First-principles data

Li₃Al (I4/mmm, #139) | r2SCAN with the coupling to phonons | electronic heat capacity coefficient γ_el (r2SCAN functional): 5.10 mJ/(mol K²)
L12 yttrium trialuminide (Pm3̄m, #221) | r2SCAN with the coupling to phonons | electronic heat capacity coefficient γ_el (r2SCAN functional): 3.16 mJ/(mol K²)
YNiAsO (P4/nmm, #129) | r2SCAN with the coupling to phonons | electronic heat capacity coefficient γ_el (r2SCAN functional): 5.55 mJ/(mol K²)
LiSn₄Se₈ (F4̄3m, #216) | r2SCAN with the coupling to phonons | electronic heat capacity coefficient γ_el (r2SCAN functional): 9.44 mJ/(mol K²)